First-principles data

compound  symmetry  case  observed  theory  remark  result
NH4SbO2  P21/c  -  -  r2SCAN+rVV10  -  hull distance 0.0 meV/atom; cohesive energy E_c 3.67 eV per atom; mass density 3.59 g cm⁻³; SOC-corrected formation energy -0.838 eV per atom
CaLaIr4  F-43m  -  -  r2SCAN  -  per-atom electron population of the occupied La(5d) states 2.4; occupied La 5d band center relative to the Fermi level -2.91 eV; per-atom electron population of the occupied La(4f) states 0.3; occupied La 4f band center relative to the Fermi level -1.87 eV; per-atom electron population of the occupied Ir(5d) states 8.0; occupied Ir 5d band center relative to the Fermi level -2.65 eV
AcSeCl  Pnma  -  -  r2SCAN + spin-orbit coupling  -  energy separation of the spin-split valence bands 0.00 meV; valence-band spin-splitting coefficient α 0.00 eV Å; spin splitting of the conduction band 0.00 meV; k-linear conduction-band spin-splitting coefficient 0.00 eV Å
MgNiSnO(PO4)2  Pnma  -  -  r2SCAN+U  -  electron effective mass 0.52 mₑ
tetragonal Ba2YCu3O6  P4/mmm  -  -  r2SCAN  -  average phonon frequency 264 cm-1; Debye temperature from the mean phonon frequency 507 K; largest phonon band gap 0 cm-1; vibrational energy at 0 K 49.2 meV/atom; c_v at 298 K 0.391 J/g·K
InVO4-I  -  Ta_{V} (site 1 of 2), sublattice concentration 1/4  -  HSE06  -  calculated widest DOS gap near the Fermi level E_F 4.854 eV; calculated gap between the highest occupied and lowest unoccupied levels 4.854 eV
Ba4Cu3SnO9  Pm-3n  at 300 K  -  r2SCAN  -  median MFP of heat-carrying phonons 26 nm; median v_g (heat carriers) 2.7 km/s; thermal-conductivity-weighted median phonon lifetime 7.3 ps
GeAs2Te4  R-3m  -  -  r2SCAN+D4  -  B_0 37 GPa
pyrite-type MgO2  -  -  formation enthalpy -148.9 kcal/mol (298 K)  r2SCAN+D4  -  E_form -1.99 eV per atom
melt-quenched amorphous Fe74Zr3Cu1Si13B9 (at.%)  -  -  -  r2SCAN  a learned potential made the glass  ρ 7.05 g cm⁻³
TlCaCeBr6  P-31c  -  -  r2SCAN+U  -  average net Bader charge per Tl atom 0.75 e; average net Bader charge per Ca atom 1.57 e; average net Bader charge per Ce atom 2.00 e; average net Bader charge per Br atom -0.72 e
K2IBr  R-3m  -  -  r2SCAN+rVV10  -  single-axis rms displacement u_rms (K, 298 K) 0.172 Å; single-axis rms displacement u_rms (I, 298 K) 0.169 Å; single-axis rms displacement u_rms (Br, 298 K) 0.168 Å
SrCaSi3  Cmcm  -  -  r2SCAN  -  free-carrier plasma frequency 3.46 eV; rms electron group velocity at E_F 5.26 ×10⁵ m/s; ρλ 23.4 ×10⁻¹⁶ Ω m²; smallest principal plasma frequency 1.93 eV; maximum plasma frequency 5.22 eV; ρλ along the most favorable axis 10.6 ×10⁻¹⁶ Ω m²
glassy (Ta2O5)0.79(La2O3)0.14(Al2O3)0.07  -  -  -  r2SCAN+rVV10  a learned potential made the glass  clamped-ion relative permittivity 4.01; ε_static 18.5
LaAu2Ge3  I4/mmm  -  -  r2SCAN  -  N(E_F) 0.31 per eV per atom
pyrite-type PbO2  Pa-3  (111) surface, ending in 3 O over Pb4O2  -  r2SCAN  -  outward shift δz of outer O atoms with respect to mid-slab 0.08 Å
Ta8NbW2  C2/m  -  -  r2SCAN  -  free-carrier plasma frequency 5.68 eV; rms electron group velocity at E_F 4.67 ×10⁵ m/s; ρλ 7.80 ×10⁻¹⁶ Ω m²; smallest principal plasma frequency 5.46 eV; maximum plasma frequency 6.09 eV; ρλ along the most favorable axis 7.03 ×10⁻¹⁶ Ω m²
LiCa4Tl3  R-3m  -  -  r2SCAN  -  mean atomic volume 28.7 A^3/atom
Mg9InAl2  P4/mmm  -  -  r2SCAN  -  B_0 47 GPa
YNi2SbO6  R3  -  -  r2SCAN+U  -  single-crystal elastic constant C15 11.1 GPa
BaSrEuBiO6  P-1  -  -  r2SCAN  -  spontaneous magnetization 0.44 T
BaPtN  P42/mmc  -  -  r2SCAN  metallic, and in good metals electrons carry most of the heat  ratio of bulk to shear moduli (K/G) 2.33; longitudinal wave velocity 4.17 km/s; transverse speed of sound 2.18 km/s; Debye sound velocity v_D 2.44 km/s; Debye temperature 263 K; minimum lattice thermal conductivity 0.62 W/(m K)
AlVO4-type AlPO4  -  -  AlPO4 (trigonal, P3121): density 2.566 g/cm³ (293 K)  r2SCAN  -  hull distance 39 meV/atom; cohesive energy E_c 5.88 eV per atom; mass density 3.30 g cm⁻³
CsRuInH6  P312  -  -  r2SCAN  -  single-crystal elastic constant C11 92.0 GPa; single-crystal elastic constant C12 47.0 GPa; single-crystal elastic constant C13 10.5 GPa; single-crystal elastic constant C33 59.7 GPa; single-crystal elastic constant C44 0.9 GPa; single-crystal elastic constant C15 -1.1 GPa
delafossite CuScO2  R-3m  V_{Cu}, under the most favorable growth conditions for the defect  -  r2SCAN with HSE06 band edges  -  ΔH_f (E_F = E_VBM + E_g/2) 0.27 eV
MgHgSe2  Cm  -  -  r2SCAN+rVV10  -  B_0 49 GPa
Ag2MgSnSe2S2  C2  -  -  r2SCAN+rVV10  -  total magnetic moment per atom 0.00 μ_B/atom
ScPtSi  P-6m2  -  -  r2SCAN  -  bare conduction-electron plasma energy E_p 4.31 eV; smallest principal Drude plasma energy ħω_p 3.80 eV; lowest plasmon energy 14.90 eV; fraction of incident sunlight absorbed by an opaque specimen 49 %; spectral width of the indefinite-permittivity range 0.00 eV
Sc2B3C2  Cmmm  -  -  r2SCAN  -  Sc-3d N(E_F) per eV per Sc atom 0.56; B-2p N(E_F) per eV per B atom 0.16; C-2p N(E_F) per eV per C atom 0.13
Li2In2TeS3  C2  -  -  r2SCAN+rVV10  -  E_form -1.01 eV per atom
Sr2CuRuO6  I4/m  -  -  r2SCAN+U  -  bare conduction-electron plasma energy E_p 1.48 eV; smallest principal Drude plasma energy ħω_p 1.30 eV; fraction of incident sunlight absorbed by an opaque specimen 73 %; fraction of daylight transmitted by a 10-nm-thick film 52 %; spectral width of the indefinite-permittivity range 0.00 eV; average interband contribution to Im(ε) in the 800–2500 nm range 2.6
Nb6BiSb  Pm-3  -  -  r2SCAN  -  shear modulus 79.7 GPa; modulus of elasticity 207 GPa; Poisson ratio 0.30; mass density 9.81 g cm⁻³; bulk modulus (K) 174 GPa; universal anisotropy factor A_U 0.34